Simulation summary

Crystal	Symmetry	Functional	Remark	Result
Sc2AsSe	Pmmn	DFT-LDA	-	unit cell volume (8 atoms) 153.2 Å³
TiSeS	P3m1	rev-vdW-DF2	-	unit cell volume (6 atoms) 124.3 Å³; volume per atom 20.71 Å³
CuIr	P4/mmm, No. 123	optB86b-vdW	-	unit cell volume (Z = 1) 26.47 Å³
BaCa₂FeO₅	Immm, No. 71	GGA-PBEsol	doubtful	unit cell volume (Z = 2) 231.4 Å³; volume per atom 12.85 Å³
Heusler Rh₂NiSn	-	r²SCAN	-	unit cell volume (Z = 4) 231.4 Å³; volume per atom 14.46 Å³
SrPd3B	Imma	HSE	-	unit cell volume (20 atoms) 365.5 Å³; volume per atom 18.27 Å³
YSc₂N₃	P2/m, No. 10	GGA-PBEsol	-	unit cell volume 146.8 Å³; number of formula units Z 2
Li6Mg7HfP8	F-43m	r2SCANh	-	unit cell volume 1714 Å³; number of atoms in the cell 88
AgAtCl₅	P-1, No. 2	r2SCAN+rVV10	-	unit cell volume 462.7 Å³; number of atoms in the cell 14
hexagonal Pd₂Ge	-	GGA-PBE	-	unit cell volume (9 atoms) 138.7 Å³
PbFCl-type CaHCl	-	r2SCAN+rVV10	-	unit cell volume (6 atoms) 98.28 Å³
Sc₂TaGa₂	I4₁/amd, No. 141	GGA-PBE	-	unit cell volume (40 atoms) 792.0 Å³
Pb₂GeSe₃	P-3m1, No. 164	r2SCAN+rVV10	-	unit cell volume 158.9 Å³; number of atoms in the cell 6
Pt3Au2Cu4	C2/m	r²SCAN	-	unit cell volume (18 atoms) 255.2 Å³; volume per atom 14.18 Å³
InVO₂	R-3m, No. 166	r²SCAN	-	unit cell volume (hexagonal axes) 155.6 Å³; number of atoms in the cell 12
Zr₂GeSiO₈	Imm2, No. 44	MACE-MPA-0 (machine-learned potential)	-	unit cell volume (24 atoms) 267.0 Å³
LiAg5In2Al4Se12	I-4	r²SCAN	-	unit cell volume (48 atoms) 1224 Å³
Sr3Ge2As4	P21/c	PET-MAD-S 1.6 (machine-learned potential)	-	unit cell volume (Z = 4) 993.6 Å³; volume per atom 27.60 Å³
LiCdBO3	P-1	r²SCAN	-	unit cell volume 131.4 Å³; number of formula units Z 2
BaSrF₂	C2/m, No. 12	HSE	-	unit cell volume 229.0 Å³; number of formula units Z 2
Cs₃SO₄F	P-43m, No. 215	GGA-PBEsol	-	unit cell volume 203.3 Å³; number of formula units Z 1; volume per atom 22.59 Å³
Co₄Ni₃Pd	P2/m, No. 10	EAM (force field)	-	unit cell volume 93.02 Å³; number of atoms in the cell 8; volume per atom 11.63 Å³
BaCaP₂	P-6m2, No. 187	BEEF-vdW	-	unit cell volume 117.6 Å³; number of formula units Z 1
B₂O₃	Aea2, No. 41	HSE	-	unit cell volume 146.0 Å³; number of formula units Z 4; volume per atom 7.300 Å³
Cs₃Rb₂AuBiSb	R3m, No. 160	r²SCAN	-	unit cell volume (hexagonal axes, Z = 3) 1067 Å³
KCN₅O₃	P2/c, No. 13	r²SCAN	-	unit cell volume 527.2 Å³; number of atoms in the cell 40
K₂PdF₃Cl	Amm2, No. 38	GGA-PBEsol	-	unit cell volume (14 atoms) 274.4 Å³
YP₅O₁₄	C2/c, No. 15	r²SCAN	-	unit cell volume (160 atoms) 2059 Å³
ZrPI	P3m1, No. 156	r2SCAN+D3(BJ)-ATM	-	unit cell volume (Z = 1) 84.43 Å³; volume per atom 28.14 Å³
Rb₂SeCl₆	Fm-3m, No. 225	GGA-PBEsol	-	unit cell volume (36 atoms) 994.2 Å³
Mg₂NbO₃	C2/m, No. 12	HSE	-	unit cell volume (Z = 2) 118.4 Å³
BaAlBO₃F₂	P6₃/m, No. 176	GGA-PBEsol	-	unit cell volume 192.4 Å³; number of formula units Z 2